DFT results

Task: estimate the r²SCAN+rVV10 result for fcc Pd(110) on β′-NbRu(101).
Answer: work of separation 4.58 J/m², shortest distance across 2.46 Å and contact potential 0.42 eV

Task: estimate the HSE06 with spin–orbit coupling result for electrons as charge carriers in AuYTe2 (Amm2).
Answer: Seebeck coefficient at 300 K (doping 1e+18 per cm³) -1 μV/K, Seebeck coefficient at 300 K (doping 1e+19 per cm³) -1 μV/K, Seebeck coefficient at 300 K (doping 1e+20 per cm³) -1 μV/K and Seebeck coefficient at 300 K (doping 1e+21 per cm³) 0 μV/K

Task: estimate the DFT-r2SCAN result for Sr2Mg3AlSn4 (P-4m2).
Answer: interband ε2 (0.5 eV) 22, interband ε2 (0.75 eV) 8.8, interband ε2 (1 eV) 8.7, interband ε2 (1.25 eV) 8.8, interband ε2 (1.5 eV) 10 and interband ε2 (2 eV) 20

Q: What does Stillinger-Weber (force field) give for ordered Cd0.6Hg0.4Se0.2Te0.8 (I-4m2)?
A: The lowest optical phonon at the zone centre (negative if imaginary) is 35.60 cm⁻¹.

Q: What does r²SCAN+rVV10 give for Ba2Pt3AuBi4 (P-4m2)?
A: The density is 11.8 g/cm³.

Q: What does DFT-r2SCAN give for ZnRh3Mg3 (Cmmm)?
A: The nearest neighbours (Rh–Zn) is 2.56 Å and the nearest neighbours (Mg–Rh) is 2.63 Å.

Task: estimate the MACE-MPA-0 (machine-learned potential) result for Al2Ga5SbAs6 (R3m) (under uniaxial strain of +1% in the [11-20] direction).
Answer: lowest optical phonon at the zone centre (negative if imaginary) 29.08 cm⁻¹

Q: What does DFT-r2SCAN give for Co2RhAl3 (P4/mmm) (remark: metallic, and in good metals electrons carry most of the heat)?
A: The bulk over shear modulus is 1.53, the longitudinal sound speed is 7.22 km/s, the transverse sound speed is 4.27 km/s, the mean sound speed is 4.73 km/s, the Debye temperature is 614 K and the minimum lattice thermal conductivity is 1.7 W/(m K).

Task: estimate the r²SCAN+rVV10 result for AlBaSbS4 (P21/m).
Answer: electrons per atom (filled shells, S 3p) 4.9 and band centre from the valence band top (filled shells, S 3p) -1.97 eV

Task: estimate the DFT-PBEsol result for NbCuO3 (P21/c) (biaxially strained by -1% in the (001) plane).
Answer: onset of strong absorption (10 per μm) 1.557 eV, reflectance at 589 nm 35.90 %, refractive index at 589 nm 3.277, extinction coefficient at 589 nm 1.468, refractive index at 193 nm 2.005 and extinction coefficient at 193 nm 1.490

Task: estimate the r²SCAN+rVV10 with HSE06 band edges result for orthorhombic Bi2S3(100)/cubic BeSe(100).
Answer: valence offset (film less substrate) -1.09 eV

Task: estimate the DFT-r2SCAN result for eta-Fe3Nb3N.
Answer: formation energy -0.48 eV per atom

Q: What does DFT-r2SCAN give for Cr4Mo2Ge3C3 (C2/c)?
A: The mean Bader basin volume (Mo) is 12.8 Å³, the mean Bader basin volume (Cr) is 9.6 Å³, the mean Bader basin volume (Ge) is 18.0 Å³ and the mean Bader basin volume (C) is 10.2 Å³.

Task: estimate the r²SCAN+rVV10 result for SrSbAs (P21/m) (remark: metallic, and in good metals electrons carry most of the heat).
Answer: bulk over shear modulus 1.64, longitudinal sound speed 3.74 km/s, transverse sound speed 2.17 km/s, mean sound speed 2.41 km/s, Debye temperature 234 K and minimum lattice thermal conductivity 0.48 W/(m K)

Q: What does DFT-r2SCAN give for AlGaO3 (Pna21)?
A: The highest phonon frequency is 882 cm-1, the highest longitudinal phonon frequency at gamma is 882 cm-1, the mean phonon frequency is 440 cm-1, the Debye temperature of the mean phonon frequency is 845 K, the widest phonon gap is 0 cm-1 and the zero point energy is 81.9 meV/atom.

Q: What does r²SCAN+rVV10 give for C10H17N3O5 (P-1)?
A: The electrons per atom (filled shells, C 2p) is 2.7, the band centre from the valence band top (filled shells, C 2p) is -4.93 eV, the electrons per atom (filled shells, H 1s) is 0.6, the band centre from the valence band top (filled shells, H 1s) is -5.90 eV, the electrons per atom (filled shells, O 2p) is 4.8 and the band centre from the valence band top (filled shells, O 2p) is -2.64 eV.

Q: What does r²SCAN+U give for Sr2Mn(OH)6 (P21/c)?
A: The field gradient Vzz (Sr) is -3.04 ×10²¹ V/m², the field gradient's asymmetry (Sr) is 0.73, the quadrupole coupling size (Sr) is 22.4 MHz, the highest NQR line (Sr) is 3.57 MHz, the field gradient Vzz (Mn) is 4.96 ×10²¹ V/m² and the field gradient's asymmetry (Mn) is 0.71.

Task: estimate the DFT-r2SCAN result for Al2Pt8Ni (C2/m).
Answer: magnetisation 0.084 T and spin polarisation at Fermi level -4 %

Q: What does DFT-PBEsol give for VHfN2 (Pmmn) (remark: not the ground state; doubtful)?
A: The density of states within about 0.2 eV of the Fermi level is 0.614 states/eV per atom.

Q: What does DFT-r2SCAN give for Bi2Pd4Hf3Sb2 (I-42m)?
A: The static dielectric constant is 21.8.

Task: estimate the r²SCAN+rVV10 result for C6H8N4O6S2 (C2/c).
Answer: mean Bader basin volume (C) 9.8 Å³, mean Bader basin volume (H) 3.6 Å³, mean Bader basin volume (O) 16.9 Å³, mean Bader basin volume (N) 12.0 Å³ and mean Bader basin volume (S) 5.4 Å³

Task: estimate the DFT-r2SCAN result for Ga3Mn2Cr4C3 (C2/c).
Answer: resistivity times mean free path along worst axis 156 ×10⁻¹⁶ Ω m²

Q: What does r²SCAN+rVV10 give for a Bi2Se3/WSi2N4 van der Waals heterostructure?
A: The binding energy is 16.1 meV/Å², the spacing is 3.39 Å and the interface dipole is 0.123 eV.

Task: estimate the DFT-r2SCAN result for AgCuZr6 (I4/mmm).
Answer: mean Bader basin volume (Zr) 20.7 Å³, mean Bader basin volume (Cu) 20.3 Å³ and mean Bader basin volume (Ag) 23.6 Å³

Q: What does r²SCAN with HSE06 band edges give for Sn on Hf's site in HfO2 (Pca21) (remark: further charges may be stable)?
A: The transition level above valence band (0/-2) is 4.38 eV and the transition level below conduction band (0/-2) is 1.71 eV.

Q: What does DFT-r2SCAN give for Y3Sb5O12 (I-43m)?
A: The largest longitudinal e is 0.30 C/m², the largest longitudinal d is 3.6 pC/N, the largest shear d is 6.2 pC/N, the size of hydrostatic d is 0.0 pC/N, the largest longitudinal g is 22.1 mV m/N and the largest thickness coupling k2 is 0.4 %.

Task: estimate the DFT-r2SCAN result for a neutral missing C atom (v_C) (site 7 of 8) in ordered Hf0.625Ti0.375C (P1) (periodic cell with 48 atoms).
Answer: mean outward shift of the defect site's first shell of neighbours 0.126 Å and largest shift of a host atom 0.163 Å

Task: estimate the DFT-r2SCAN result for SnY6As2S3 (C2/m).
Answer: band centre from the Fermi level (filled shells, As 4s) -11.33 eV, electrons per atom (filled shells, As 4p) 4.0, band centre from the Fermi level (filled shells, As 4p) -3.21 eV, electrons per atom (filled shells, S 3p) 4.7 and band centre from the Fermi level (filled shells, S 3p) -5.15 eV

Task: estimate the r²SCAN+SOC result for Mg2Hg3STe4 (R3m).
Answer: volume 32.6 Å³ per atom

Task: estimate the r²SCAN+rVV10 result for CuKCs4Sb2 (R-3m).
Answer: nearest neighbours (Cu–Sb) 2.48 Å, nearest neighbours (Cs–Cu) 3.74 Å, nearest neighbours (Cs–Sb) 3.77 Å and nearest neighbours (Cs–K) 3.93 Å

Task: estimate the DFT-r2SCAN result for CuPdSbS3 (P212121).
Answer: bulk over shear modulus 2.29, longitudinal sound speed 4.02 km/s, transverse sound speed 2.11 km/s, mean sound speed 2.36 km/s, Debye temperature 259 K and minimum lattice thermal conductivity 0.62 W/(m K)

Task: estimate the PET-OMat-S (machine-learned potential) result for Sc4Si2N (I4/mmm) (remark: without LO-TO splitting).
Answer: highest zone-center phonon frequency 587 cm⁻¹